First-principles data

Na3Fe4Sb4 in I4mm, No. 107 / r2SCAN / net magnetic moment μ: 0.00 μ_B/atom
ilmenite-type CaPbO3 in R-3, No. 148 / HSE06 / net magnetic moment μ: 0.00 μ_B/atom
Cs2PbF4 in I4/mmm, No. 139 / r2SCAN / net magnetic moment μ: 0.00 μ_B/atom
Fe2CoIr in P4/mmm / r2SCAN+rVV10 / net magnetic moment μ: 2.27 μ_B/atom
Ni3InPbS2 in R-3m, No. 166 / r2SCAN / net magnetic moment μ: 0.12 μ_B/atom
Cu2TcCl6 in R-3, No. 148 / r2SCAN+rVV10 / net magnetic moment μ: 0.00 μ_B/atom
β-GaO(OH) / r2SCAN+D4 / net magnetic moment μ: 0.00 μ_B/atom
ZnAlAsSe in R3m, No. 160 / HSE06 / net magnetic moment μ: 0.00 μ_B/atom
TiVClF5 in P1 / r2SCAN+U / net magnetic moment μ: 0.38 μ_B/atom
La2Y2GeH2TeS2 in R3m, No. 160 / optB86b-vdW / net magnetic moment μ: 0.00 μ_B/atom
Lu2ZnS4 in Fd-3m, No. 227 / HSE06 / net magnetic moment μ: 0.00 μ_B/atom
Sr2HfTiO6 in P21, No. 4 / r2SCAN / net magnetic moment μ: 0.00 μ_B/atom
RuCu2Be3 in P-3m1, No. 164 / r2SCAN / net magnetic moment μ: 0.00 μ_B/atom
LiLuF4 in I41/a, No. 88 / r2SCAN / net magnetic moment μ: 0.00 μ_B/atom
Sr4Bi2O in I4/mmm / r2SCAN+rVV10 / net magnetic moment μ: 0.00 μ_B/atom
LiBr3 in C2/m, No. 12 / r2SCAN+rVV10 / net magnetic moment μ: 0.00 μ_B/atom
ScOs in Pm-3m, No. 221 / r2SCAN / net magnetic moment μ: 0.00 μ_B/atom
CsSn2Br5 in Ima2, No. 46 / r2SCAN+rVV10 / net magnetic moment μ: 0.00 μ_B/atom
Ti2O3(SO4) in F222, No. 22 / r2SCAN+rVV10 / net magnetic moment μ: 0.00 μ_B/atom
La3Cu4Pb4 in Immm / r2SCAN / net magnetic moment μ: 0.00 μ_B/atom
Sc2Rh5GaB2 in P4/mbm, No. 127 / r2SCAN / net magnetic moment μ: 0.00 μ_B/atom
YIn3Cl6 in R3, No. 146 / PBE / net magnetic moment μ: 0.00 μ_B/atom
RbMnS2 in C2/c, No. 15 / r2SCAN / net magnetic moment μ: 0.00 μ_B/atom
tetragonal PbSnF4 in P4/nmm, No. 129 / HSE06 / net magnetic moment μ: 0.00 μ_B/atom